DFT results

[the study of a defect in DD-RSH-CAM (with r²SCAN+rVV10's lattice and size correction)] BiBr2F (space group No. 71), hydrogen in an interstitial position (H(i)): defect's acceptor level by DD-RSH-CAM, above the valence-band top = 3.08 eV, defect's deepest level by DD-RSH-CAM, from the nearer band edge = 1.21 eV, interstitial hydrogen's donor level below the conduction-band bottom, by DD-RSH-CAM = 1.21 eV, formation energy of interstitial H⁺ at the valence-band top, from H2 gas, by DD-RSH-CAM = -1.57 eV